Calculated properties

SiC (P63/mmc); DFT (PBEsol); unit cell volume (Z = 2) 33.45 Å³
CsNCO (R3m); SevenNet-0 (machine-learned potential); unit cell volume (hexagonal axes, Z = 3) 325.4 Å³
HfZr5Si4 (Amm2); DFT (r2SCAN); conventional cell volume 371.6 Å³; number of formula units Z 2
W2MoN5 (P3); DFT (r2SCAN); unit cell volume 1052 Å³; number of atoms in the cell 80
K2PdTe (Cmcm); DFT (r2SCAN); unit cell volume (16 atoms) 501.3 Å³; volume per atom 31.33 Å³
NaLiAgAs (F-43m); PET-MAD-S 1.6 (machine-learned potential); unit cell volume 282.5 Å³; number of formula units Z 4
Pd6Si2Ge (P3); SevenNet-0 (machine-learned potential) (remark: doubtful: it relaxed to a cell whose proportions differ from the given one's by over 8%); conventional cell volume 269.0 Å³; number of formula units Z 2; volume per atom 14.95 Å³
half-Heusler MgCuSb; DFT (r2SCAN); volume of the conventional unit cell 236.2 Å³; number of formula units Z 4
HgSnSe (Cmme); r²SCAN+SOC; volume of the conventional unit cell 326.8 Å³; number of formula units Z 4
BaW4Al2B4 (I-42m); DFT (r2SCAN); unit-cell volume 753.3 Å³; number of formula units Z 4; volume per atom 17.12 Å³
S2O7I3Cl3 (P1); r²SCAN+D4; cell volume V (Z = 1) 361.5 Å³; volume per atom 24.10 Å³
Hg3Zn2Se2Te3 (Cm); PET-OMAD-S (machine-learned potential); unit cell volume 584.0 Å³; number of formula units Z 2
Pb3MgSe4 (P4/mmm); MS-B86bl; volume of the unit cell 222.7 Å³; number of formula units Z 1
ordered ZnS0.5Te0.5 (P-4m2); DFT-LDA; volume of the unit cell (4 atoms) 90.72 Å³
alpha-PbO; r²SCAN+rVV10; unit cell volume (Z = 2) 79.32 Å³
W2SiP (P4mm); r²SCAN+rVV10; unit cell volume 55.07 Å³; number of formula units Z 1; volume per atom 13.77 Å³
V6PbGe (P-6m2); DFT (PBEsol); unit-cell volume (Z = 1) 115.8 Å³
Cs7NaPb8 (Pa-3); r²SCAN+rVV10; volume of the conventional unit cell (64 atoms) 3096 Å³; volume per atom 48.38 Å³
CaSbO2I (Cmcm); DFT (r2SCAN); volume of the unit cell 412.2 Å³; number of formula units Z 4
Ca2ZnBi2 (Cmc2_1); r²SCAN+rVV10; cell volume V (20 atoms) 582.8 Å³
AgAlSiTe4 (I-4); r²SCAN+rVV10; cell volume 424.9 Å³; number of atoms in the cell 14
Ba2GeAs2 (P2_1/c); DFT (r2SCAN); conventional cell volume 667.2 Å³; number of atoms in the cell 20
ordered InSe0.75S0.25 (Pm); MACE-MPA-0+D3(BJ) (machine-learned potential); cell volume V (8 atoms) 235.1 Å³
HfSi4Ge5 (Cm); DFT (PBEsol); cell volume (20 atoms) 453.1 Å³
rock-salt GaN (Fm-3m); PET-OMAD-S (machine-learned potential); unit cell volume 75.28 Å³; number of atoms in the cell 8
AlIn3O4 (Amm2); HISS; volume of the conventional unit cell 262.5 Å³; number of formula units Z 2
Ir3PdNi4 (Pmm2); PET-OMat-S (machine-learned potential); cell volume V 103.3 Å³; number of atoms in the cell 8
Li2Ca3O4 (R-3m); hybrid DFT (HSE06); unit-cell volume (hexagonal axes, Z = 3) 322.4 Å³
CdVO3 (Cmcm); DFT (PBEsol); cell volume 322.3 Å³; number of formula units Z 4; volume per atom 16.12 Å³
CoNi3Si8 (P4/mmm); DFT (PBEsol); conventional cell volume (12 atoms) 154.7 Å³
Si6C4SnGe (Cm); hybrid DFT (HSE06); unit cell volume 354.1 Å³; number of formula units Z 2; volume per atom 14.75 Å³
wurtz-stannite Li2CdGeS4; DFT (r2SCAN); cell volume V (16 atoms) 341.3 Å³